BiO(IO₃) (Pca2₁) by r2SCAN + spin-orbit coupling => valence spin splitting 17 meV, conduction spin splitting 44 meV, conduction spin splitting coefficient α 0.31 eV Å
Y₃InCN (P6₃mc) by DFT (r2SCAN) => bulk modulus 90 GPa
CuCd₂GaTe₄ (I4̄), neutral Te vacancy (V_Te), Te-rich chemical potentials by DFT (r2SCAN) => formation energy 2.65 eV
Mg₃CuZn₂ (Cmmm) by DFT (r2SCAN) => mean Bader basin volume (Mg) 6.2 Å³, mean Bader basin volume (Cu) 26.9 Å³, mean Bader basin volume (Zn) 26.9 Å³
tetragonal Rh₂CoSb by r2SCAN + spin-orbit coupling => orbital moments (spins along c, Co) 0.096 μB, orbital moments (spins along a, Rh) -0.001 μB, orbital moments (spins along a, Co) 0.070 μB
Mg₁₃Cd₇Zn₁₄SnSe₃₅ (P1) by hybrid DFT (HSE06) => calculated band gap with spin-orbit coupling 1.35 eV, density 4.50 g/cm³, energy above competing phases 28 meV/atom
Be₂AuAlO₄ (P3̄m1), temperature: 300 by Boltzmann equation in PET-MAD, on a structure that the potential relaxed and DFT didn't => share of the lattice thermal conductivity that is tunnelling between modes at 300 K by the Boltzmann equation in a learned potential 1.00 %, share of the heat-carrying phonons' scattering that is by four-phonon collisions at 300 K by the Boltzmann equation in a learned potential 5.0 %, free path beyond which half of the heat is carried at 300 K by the Boltzmann equation in a learned potential 40.2 nm, lattice thermal conductivity along a at 300 K by the Boltzmann equation in a learned potential 71.28 W/(m K), lattice thermal conductivity along b at 300 K by the Boltzmann equation in a learned potential 71.28 W/(m K), lattice thermal conductivity along c at 300 K by the Boltzmann equation in a learned potential 19.80 W/(m K)
BaSrBiSbO₆ (R3) by DFT (r2SCAN) => nearest neighbours (Sb–O) 2.00 Å, nearest neighbours (Bi–O) 2.30 Å, nearest neighbours (Sr–O) 2.56 Å, nearest neighbours (Ba–O) 2.67 Å
Tl₃PrSm₂Se₆ (C2/m) by r2SCAN+rVV10 => nearest neighbours (Sm–Se) 2.92 Å, nearest neighbours (Pr–Se) 2.97 Å, nearest neighbours (Tl–Se) 3.28 Å
Rb₆Au₂OF (R3̄m) by r2SCAN+rVV10 => absorption of a small sphere in water (400 to 700 nm) 5.3 μm²/μm³, absorption of a small sphere in water (700 to 1350 nm) 20 μm²/μm³
amorphous Si93La7 oxide by DFT (r2SCAN) (remark: a learned potential made the glass) => static dielectric constant 5.316
K₂RaF₄ (I4₁/amd) by DFT (r2SCAN) => mean electron effective mass 0.53 m_e